First-principles data

1. intermetallic Mg5PdIn6 in Immm: r2SCAN wavelength of the reflectance dip 690 nm, reflectance R(λ_dip) 71 %
2. bismuth copper oxide BiCuO2 in P63/mmc: LDA lowest q = 0 optical phonon frequency ν_opt (minus sign if imaginary) 16.55 cm-1
3. Fe3B2 in P4/mbm: r2SCAN one-dimensional r.m.s. amplitude of vibration of iron atoms at 0 K 0.036 Å, one-dimensional r.m.s. amplitude of vibration of boron atoms at 0 K 0.056 Å
4. C14H8Se2 in P21/c: r2SCAN+rVV10 V_zz at the Se nucleus -43.5 ×10²¹ V/m², asymmetry parameter of the electric field gradient at Se 0.78
5. intermetallic Fe2Rh5Pt in I4/mmm: r2SCAN elastic constant C11 435 GPa, elastic constant C12 111 GPa, elastic constant C13 196 GPa, elastic constant C33 355 GPa, elastic constant C44 172 GPa, elastic constant C66 86.3 GPa
6. Ag2O(100) [Pn-3m]/CdZnTe2(100) [P-4m2] [zincblende (110)] stack: r2SCAN+rVV10 work of interfacial separation 1.16 J/m², shortest nearest-neighbor distance across the interface 2.17 Å, interfacial dipole energy -0.166 eV
7. intermetallic Mn2FePtPd2 in P4mm, +3% axial strain in the [110] direction: MS-PBEl (remark: not the ground state) near-Fermi-level density of states (DOS, window half-width ≈ 0.2 eV) 0.469 states/eV per atom, spin polarization ratio near the Fermi energy -48.75 %, highest spin moment of any atom 4.128 μ_B
8. Sr2Ga3Al4Sn in P-4m2: r2SCAN plasma frequency 4.56 eV, Fermi velocity v_F (rms) 9.03 ×10⁵ m/s, ρ_0 × λ 24.4 ×10⁻¹⁶ Ω m², plasma frequency along the direction where it is lowest 1.67 eV, largest intraband plasma frequency 5.46 eV, ρλ along the most favorable axis 17.6 ×10⁻¹⁶ Ω m²